Computed values

We ran r2SCAN+rVV10 on NbS2 [#63] and found that its magnetic moment per atom is 0.00 μB/atom. We ran r2SCAN+rVV10 on ordered AlSb0.5P0.5 [#122] (evaluated at temperature T = 600 K) and found that its median mean free path of heat-carrying phonons is 230 nm, its median group speed of heat-conducting phonon modes is 3.0 km/s and its median heat-carrier lifetime is 74 ps. We ran r2SCAN+rVV10 on La2GeS [R-3m] and found that its absorption cross section per unit volume of a small sphere in water from 400 to 700 nm is 16 μm²/μm³ and its absorption cross section per unit volume of a small sphere in water from 700 to 1350 nm is 8.2 μm²/μm³. When a (011) slab of C8H40N4O16P4 [#14] (H (out of 4 H) termination above CH2 (out of CH3O2), H (out of HN), a half-occupied layer of H, H, C, N (out of HN), HO2 (out of CH3O2), 2 H, H, 3 H (out of 4 H) and CO, from the bulk band edges) is calculated with HSE06 hybrid DFT, the E_vac − E_CBM is -0.85 eV. When ordered Sc2Te0.5Se2.5 [#5] is calculated with HSE06 hybrid DFT, the E_form is -1.82 eV/atom. We ran HSE06 with spin–orbit coupling on holes in K2Se3 [Cmc21] and found that its peak τ-scaled power factor σS²/τ at 300 K is 10 ×10¹⁰ W/(m K² s), its peak τ-scaled power factor σS²/τ at 600 K is 15 ×10¹⁰ W/(m K² s) and its peak τ-scaled power factor σS²/τ at 900 K is 17 ×10¹⁰ W/(m K² s). We ran AM05 on a 2D sheet of AgF (in-plane ε_xx = ε_yy = -2%) and found that its workfunction is 6.53 eV. We ran r2SCAN+rVV10 on YZrTe3 [#12] and found that its number of electrons in occupied 4d states per Y atom is 2.1, its number of electrons in occupied 4d states per Zr atom is 3.0, its E_F-referenced center of mass of the occupied Zr 4d partial DOS is -3.12 eV, its number of electrons in occupied 5s states per Te atom is 1.7, its E_F-referenced center of mass of the occupied Te 5s partial DOS is -11.80 eV and its number of electrons in occupied 5p states per Te atom is 4.5. We ran r2SCAN+rVV10 with HSE06 band edges on N replacing Te in MgInAlTe4 [#82] (remark: further charges may be stable) and found that its number of singly occupied orbitals in the 0 charge state is 1 and its number of singly occupied orbitals in the -1 charge state is 0.00. We ran rev-vdW-DF2 on a neutral Te vacancy (site 2 of 6) in TiMoSeTe3 [P3m1] (36-atom cell) (remark: doubtful: the cell, or its vacuum, may be too small for this result) and found that its D(E) averaged from about 0.4 eV below to about 0.4 eV above E_F is 0.384 states/eV per atom. When CdO [Fm-3m] (on the lattice of CaO) is calculated with GGA-PBEsol, the D(E) averaged from about 0.2 eV below to about 0.2 eV above E_F is 0.271 states/eV per atom, the mean magnitude of the group velocity on the Fermi surface is 2.270 10⁵ m/s, the modulus of rigidity (Hill average) is 42.27 GPa, the isotropic Young's modulus in the Voigt–Reuss–Hill (VRH) scheme is 113.4 GPa, the C11 is 166.8 GPa and the C12 is 95.18 GPa. We ran r2SCAN meta-GGA on BaTe2 [#140] and found that its magnetic moment per atom is 0.00 μB/atom.